First-principles data

formula & symmetry & theory & net moment per formula unit [μB] \\
\hline
Mg$_{2}$Cr$_{5}$S$_{7}$ & P1, no. 1 & DFT-r2SCAN & 0.00 \\